Simulation summary

Compound & Functional & Result \\
\hline
V$_3$Sn(111) [Pm$\bar{3}$n]/Fe$_3$Al$_2$Si$_3$(001) [P$\bar{1}$] & r²SCAN+rVV10 & minimum distance across the interface d$_{min}$ 2.07 Å; interface dipole potential step ΔV -0.49 eV \\
NbSb$_2$(001) [C2/m]/HfO$_2$(11$\bar{1}$) [P2$_1$/c] & r²SCAN+rVV10 & minimum distance across the interface d$_{min}$ 2.06 Å; interface dipole potential step ΔV -0.11 eV \\
SiTe$_2$(01$\bar{1}$1) [P$\bar{3}$m1]/SnF$_4$(001) [I4/mmm] & r²SCAN+rVV10 & minimum distance across the interface d$_{min}$ 2.92 Å; interface dipole potential step ΔV -2.32 eV \\
Au(111) [Fm$\bar{3}$m]/ZnSiN$_2$(010) [Pna2$_1$], lattice match 2 & r²SCAN+rVV10 & minimum distance across the interface d$_{min}$ 2.18 Å; interface dipole potential step ΔV 0.0634 eV \\
Ho(10$\bar{1}$0) [P6$_3$/mmc]/BaSnO$_3$(100) [Pm$\bar{3}$m] & r²SCAN+rVV10 & minimum distance across the interface d$_{min}$ 2.11 Å; interface dipole potential step ΔV 2.11 eV \\
ZrTe$_3$(001) [P2$_1$/m]/MgF$_2$(100) [P4$_2$/mnm] & r²SCAN+rVV10 & minimum distance across the interface d$_{min}$ 3.19 Å; interface dipole potential step ΔV -0.199 eV \\
Fm-3m Pt(111) on P63/mmc CuS(0001) & r²SCAN+rVV10 & minimum distance across the interface d$_{min}$ 2.47 Å \\
Cmcm ZrSi2(010) on P21 HfZrO4(001) [ferroelectric hafnia (100)] & r²SCAN+rVV10 & minimum distance across the interface d$_{min}$ 2.26 Å; interface dipole potential step ΔV -0.450 eV \\
P4/mmm BaNb4O6(001) on F-43m ZnSe(110) & r²SCAN+rVV10 & minimum distance across the interface d$_{min}$ 2.76 Å; interface dipole potential step ΔV -1.63 eV \\
Cu$_3$Sn(100) [Pmmn]/AlSb(110) [F$\bar{4}$3m] & r²SCAN+rVV10 & minimum distance across the interface d$_{min}$ 2.45 Å; interface dipole potential step ΔV 0.318 eV \\
MoN(10$\bar{1}$0) [P6$_3$mc]/AlGaAs$_2$(001) [P$\bar{4}$m2] [zincblende (100)] & r²SCAN+rVV10 & minimum distance across the interface d$_{min}$ 1.90 Å \\
Ti(0001) [P6$_3$/mmc]/Al$_5$C$_3$N(0001) [P6$_3$/mmc] & r²SCAN+rVV10 & minimum distance across the interface d$_{min}$ 2.26 Å; interface dipole potential step ΔV 1.42 eV \\